DFT results

Np3Rb2CsS8 (R3m) | r²SCAN+rVV10 | conduction-band density-of-states effective mass: 4.3 m_0 | effective density of states at the conduction band edge at 300 K: 2.2e+20 cm^-3 | CB1–CB2 separation within the CBM spin channel: 0.06 eV | energy distance to the bottom of the conduction band of opposite spin: 0.05 eV | effective hole mass: 15 m_0 | density-of-states mass m_d* for holes: 5.1 m_0
Sr2GeSe4 (Ama2) | r²SCAN+rVV10 | bulk modulus B_0: 34 GPa